AlIr₃ in Imm2 / r²SCAN / calculated Eg 0.00 eV
CsK₅Sb₂ in P3m1 / rev-vdW-DF2 / calculated Eg 0.20 eV
Ba4CrTa3O12 in Im-3m / HSE06 / calculated Eg 0.00 eV
Cl₆KMgP in P312, under biaxial strain of +2.4% in the (101̄0) plane / PBEsol0 / calculated Eg 4.80 eV
C₈H₈BrNO₄S in P1̄ / HSE06 / calculated Eg 4.68 eV
Al₂In₂N₃Sb in C2 / AM05 / calculated Eg 0.00 eV
InLa₅Ni₂ in I4/mcm / r²SCAN / calculated Eg 0.00 eV
CrGeMn₂S₆ in R3, +4.5% uniaxial strain parallel to [0001] / PBEsol+DMFT / calculated Eg 0.00 eV
O₂SeY₂ in P3̄m1 / r²SCAN / calculated Eg 2.58 eV
C₉GaRbTe₂ in P2₁/c / r2SCAN+rVV10 / calculated Eg 0.00 eV
GaInSSe₂ in R3m, free-standing 2D crystal, 1L nanosheet / HSE06+D3(BJ) / calculated Eg 1.36 eV
CaCs₃F₉Sr₂ in P3̄m1 / HSE06 / calculated Eg 8.66 eV
AlAuCr₄S₈ in F4̄3m / HSE06 / calculated Eg 2.05 eV
Li3Tl2Br5 in C2/m / HSE06 / calculated Eg 3.89 eV
C12H19BiN2O4S in Pc / HSE06 / calculated Eg 5.09 eV
AlCuNi in Cmcm / r²SCAN / calculated Eg 0.00 eV
CdKLiO₂ in C2/m / BLYP / calculated Eg 1.24 eV
sulvanite-type Cu3VTe4 in P-43m / HSE06 / calculated Eg 1.10 eV
Ag₃AuIr₄O₃₂S₈ in C2/m / HSE06 / calculated Eg 3.33 eV
FePTa in Pnma / r²SCAN / calculated Eg 0.00 eV
Ta3Mn3Ir3Al2Tl in Imm2, -2.25% biaxial strain in the (001) plane, other dimensions held / r2SCAN+rVV10+SOC / calculated Eg 0.31 eV
HfIn₂ in Cmmm / LDA / calculated Eg 0.00 eV
Na4AlGa3O8 in P1 / PBEsol / calculated Eg 3.10 eV
La₄MgTe₈Y₃ in R3̄m / r2SCAN+rVV10 / calculated Eg 0.00 eV
Ti4CoAu8Al3 in P4/mmm, at 8 GPa / HSE06 / calculated Eg 0.00 eV
NiPt₂Sn₄ in R3̄m / r²SCAN / calculated Eg 0.00 eV
Mo2WGe2 in P4/mbm / PBEsol+DMFT / calculated Eg 0.00 eV
Ba₃P₄Zn₂(010) slab in C2/m, film thickness 6.5 Å / HSE06 (remark: doubtful: the gap is so narrow that the bands may be crossed or inverted) / calculated Eg 0.07 eV
C₁₀H₁₂Ag₂N₂O₆S₈ in P2₁/c / HSE06 / calculated Eg 2.50 eV
Br₇MnRb₄ in C2/m / HSE06 / calculated Eg 1.31 eV
YSF in Cmcm / HSE06 / calculated Eg 4.13 eV
AgSr₅ in P4/mmm, under biaxial strain of +1% in the (100) plane / r2SCAN+SOC / calculated Eg 0.00 eV